DFT-r2SCAN gives Li substituting for Ni in RuPtNi2Si8 (space group P-1) (1 in 6) a near-Fermi-level density of states (DOS, window half-width ≈ 0.4 eV) of 0.251 states/eV per atom.

DFT-r2SCAN gives tetragonal V2Ru3 (space group I4/mmm, no. 139) an electric field gradient (EFG) V_zz at vanadium nuclei of 1.68 ×10²¹ V/m², an electric field gradient asymmetry η at the vanadium nucleus of 0.00, a V NQCC (absolute value) of 2.11 MHz and a highest-frequency V NQR line of 0.452 MHz.

DFT-HSE06 gives orthorhombic YWO4 (space group Cmmm, no. 65) (ε_biax = -3% in the (001) plane, all other strains zero) a wavenumber of the lowest-lying optical phonon at the Brillouin zone centre (negative if imaginary) of -52.66 cm-1.

r²SCAN+rVV10 gives rhombohedral CH3NH3Na2InSi(BF4)2F6 (space group R3m, no. 160) an atomic volume of 11.6 Å3/atom.

r²SCAN+SOC predicts that orthorhombic Y2Pt (space group Pnma, no. 62) has a near-Fermi-level density of states (DOS, window half-width ≈ 0.4 eV) of 0.886 states/eV per atom.

DFT-PBEsol gives SrCdH2O2F2 (space group Pm) (on the lattice of CaCdH2O2F2) a wavenumber of the lowest-lying optical phonon at the Brillouin zone centre (negative if imaginary) of 46.02 cm-1, a relative permittivity ε_r (electronic contribution, averaged over directions) of 2.829 and a n_∞ (orientational average) of 1.682.

DFT-r2SCAN predicts that shandite-type Pd3Tl2S2 has an average frequency weighted by the Pd partial VDOS of 117 cm-1, an average frequency weighted by the Tl partial VDOS of 63 cm-1 and an average frequency weighted by the S partial VDOS of 257 cm-1.

r²SCAN+rVV10 predicts that monoclinic La4CSeS2 (space group P2/m, no. 10) has an interband ε_2 at 0.5 eV of 33, an interband ε_2 at 0.75 eV of 12, an interband ε_2 at 1 eV of 7.5, an interband ε_2 at 1.25 eV of 3.9, an interband ε_2 at 1.5 eV of 4.0 and an interband ε_2 at 2 eV of 3.6.

DFT-r2SCAN gives monoclinic Sc6RhZn3 (space group P21/m, no. 11) an electric field gradient (EFG) V_zz at rhodium nuclei of -5.93 ×10²¹ V/m² and an electric field gradient asymmetry η at the rhodium nucleus of 0.61.

DFT-r2SCAN predicts that orthorhombic Sr2Mn2O4Se (space group Pnma, no. 62) has a band gap pressure coefficient of 2.4 meV/GPa, a calculated dE_g/d ln V of -0.18 eV, a calculated rate of change of the minimum vertical gap with the natural logarithm of volume of -0.18 eV, a logarithmic derivative of the magnetic moment with respect to volume of 0.16 and a bulk modulus −V(∂P/∂V) of 75.5 GPa.

r²SCAN+rVV10 gives In(001) deposited on Ca2GeO4(100) a shortest nearest-neighbor distance across the interface of 2.33 Å and an interfacial dipole energy of 2.40 eV.

r²SCAN+U and HSE06 gives tetragonal Mg14MnVO16 (space group P4/mmm, no. 123) a high-frequency dielectric constant of 3.19, an ε_0 − ε_∞ of 7.08, an index of refraction (n) of 1.79, a n_max − n_min of 0.017, a sub-bandgap reflectance of 0.080 and an electronic polarizability α_e of 30.6 Å³ per formula unit.